Simulation summary

HSE06 hybrid DFT run on beta-distrontium silicate [P2₁/c] finished: HSE06 BTE lattice thermal conductivity κL in the best-conducting direction at room temperature = 2.06 W/(m K)
HSE06 hybrid DFT run on SnGe₄Si₂ [P1̄], temperature: 300 finished: HSE06 BTE lattice thermal conductivity κL in the best-conducting direction at room temperature = 27.08 W/(m K), orientation-averaged phonon thermal conductivity at room temperature excluding phonon-isotope scattering (BTE with the HSE06 hybrid functional) = 28.45 W/(m K), proportion of heat-carrying phonon scattering due to 4-phonon interactions at room temperature (Peierls-Boltzmann equation, HSE06 hybrid functional) = 6.4 %, phonon MFP at 50% of cumulative κL at room temperature from the HSE06 Boltzmann transport equation = 655.4 nm, a-axis lattice thermal conductivity at room temperature (BTE, HSE06) = 26.40 W/(m K), lattice thermal conductivity along the b axis at room temperature from the Boltzmann transport equation with HSE06 = 25.77 W/(m K)
HSE06 hybrid DFT run on Pt₂Ga₂O₇ [P2/m] finished: HSE06 BTE lattice thermal conductivity κL in the best-conducting direction at room temperature = 21.22 W/(m K)
HSE06 hybrid DFT run on ilmenite-type zinc metatitanate [R3̄] finished: HSE06 BTE lattice thermal conductivity κL in the best-conducting direction at room temperature = 5.99 W/(m K)
HSE06+D3 run on PdTeBr2 [P-1], temperature: 300 finished: HSE06 BTE lattice thermal conductivity κL in the best-conducting direction at room temperature = 3.07 W/(m K), orientation-averaged phonon thermal conductivity at room temperature excluding phonon-isotope scattering (BTE with the HSE06 hybrid functional) = 1.73 W/(m K), proportion of heat-carrying phonon scattering due to 4-phonon interactions at room temperature (Peierls-Boltzmann equation, HSE06 hybrid functional) = 9.0 %, phonon MFP at 50% of cumulative κL at room temperature from the HSE06 Boltzmann transport equation = 16.4 nm, a-axis lattice thermal conductivity at room temperature (BTE, HSE06) = 1.54 W/(m K), lattice thermal conductivity along the b axis at room temperature from the Boltzmann transport equation with HSE06 = 2.46 W/(m K)
HSE06 hybrid DFT run on Cu₂InAlSe₂S₂ [P1] finished: HSE06 BTE lattice thermal conductivity κL in the best-conducting direction at room temperature = 5.78 W/(m K)